At the r²SCAN level, Mg1 O3 V1 in Cmcm, #63 shows a volume of the unit cell (Z = 4) of 277.2 Å³. At the r²SCAN level, Al1 Co4 Ga1 Nb2 in I-4m2, #119 shows a unit-cell volume of 407.8 Å³ and a number of formula units Z of 4. According to r²SCAN, Pt2B in P42/mnm has a volume of the conventional unit cell of 80.22 Å³, a number of atoms in the cell of 6 and a volume per atom of 13.37 Å³. According to MS-PBEl, BaIrRhO6 in P312 has a unit cell volume (Z = 1) of 137.9 Å³. At the PET-MAD-S 1.6 (machine-learned potential) level, Mg1 N5 Ti4 in Immm, #71 shows a volume of the conventional unit cell of 191.3 Å³ and a number of formula units Z of 2. According to PET-MAD-S 1.6 (machine-learned potential), Cd3PdGa3Sn2 in P-62m has a unit-cell volume of 191.1 Å³ and a number of formula units Z of 1. According to r²SCAN, Hf1 Ni1 Rh1 Zn1 in I-4m2, #119 has a volume of the unit cell (8 atoms) of 115.1 Å³ and a volume per atom of 14.38 Å³. At the GGA-PBEsol level, 4H-Ag in P63/mmc shows a volume of the unit cell (4 atoms) of 66.66 Å³. According to PET-OMat-S (machine-learned potential), Ca8 Co1 in Fm-3m, #225 has a cell volume (Z = 4) of 1364 Å³ and a volume per atom of 37.90 Å³. At the r²SCAN level, Li6AgCd2 in R-3m shows a unit-cell volume (hexagonal axes) of 469.5 Å³ and a number of formula units Z of 3. According to GGA-PBE, Al1 Ga2 S6 Sc1 in R3, #146 has a unit-cell volume (hexagonal axes, 30 atoms) of 575.7 Å³. At the r²SCAN+D3(BJ) level, Bi2Se3S in Cm shows a volume of the unit cell of 645.6 Å³ and a number of formula units Z of 4. At the r²SCAN level, LiCaP in Pnma shows a conventional cell volume of 228.1 Å³, a number of formula units Z of 4 and a volume per atom of 19.01 Å³. According to GGA-PBE, Cd1 Ge2 O6 Zn1 in R3, #146 has a unit cell volume (hexagonal axes) of 353.1 Å³, a number of formula units Z of 3 and a volume per atom of 11.77 Å³. At the HSE level, delta-YH2 in Fm-3m shows a volume of the conventional unit cell of 139.8 Å³ and a number of formula units Z of 4. At the r²SCAN level, Al1 Ga2 In2 Sb5 in C222, #21 shows a volume of the unit cell of 1258 Å³ and a number of formula units Z of 4.